DFT results

## Ca1 Cr2 O8 Pb1 in P-3m1, No. 164
r²SCAN results
energy above the convex hull: 55 meV per atom
cohesive energy: 4.98 eV/atom
crystallographic density Dx: 4.04 g cm⁻³
formation energy with SOC: -2.061 eV/atom

## rhombohedral B4C, interstitial hydrogen (H_i)
r2SCAN with HSE06 band edges results
trap level Et − Ev (+1/0): 2.36 eV
trap depth Ec − Et (+1/0): 0.17 eV

## Br1 Lu1 O1 in P4/nmm, No. 129
rev-vdW-DF2 results
ΔEf: -2.95 eV/atom

## Ga2 Se1 Te2 in Cc, No. 9
r2SCAN+rVV10 results
number of electrons in occupied 4s states per Ga atom: 1.1
VBM-referenced center of mass of the occupied Ga 4s partial DOS: -7.03 eV
number of electrons in occupied 4p states per Ga atom: 1.9
number of electrons in occupied 5s states per Te atom: 1.7
VBM-referenced center of mass of the occupied Te 5s partial DOS: -11.01 eV
number of electrons in occupied 5p states per Te atom: 4.2

## hafnium oxide (110) (Pca2_1) on zinc telluride (110) (F-43m)
r2SCAN+rVV10 results
work of separation per unit area: 0.72 J/m2
minimum interfacial distance: 1.90 Å
potential step due to the interface dipole: -1.31 eV

## Ag3 Cl2 Cr1 F6 in C2/m, No. 12
r2SCAN+U results
first-neighbor distance r(Cr–F): 1.84 Å
first-neighbor distance r(Ag–Cl): 2.44 Å
first-neighbor distance r(Ag–F): 2.44 Å

## Cl2 Gd2 O7 Ta2 in C2/m, No. 12
r²SCAN results
number of electrons in occupied 5d states per Gd atom: 1.2
VBM-referenced center of mass of the occupied Gd 5d partial DOS: -2.38 eV
number of electrons in occupied 4f states per Gd atom: 7.1
VBM-referenced center of mass of the occupied Gd 4f partial DOS: -2.57 eV
number of electrons in occupied 5d states per Ta atom: 2.3
VBM-referenced center of mass of the occupied Ta 5d partial DOS: -3.77 eV

## Zr4FeNi in I422
r²SCAN results
crystallographic density Dx: 7.143 g cm⁻³
nearest-neighbor distance averaged over all atoms: 2.718 Å
a-axis lattice constant: 6.317 Å
c lattice constant: 5.586 Å
mean distance between the iron site and the 10 closest atoms: 2.733 Å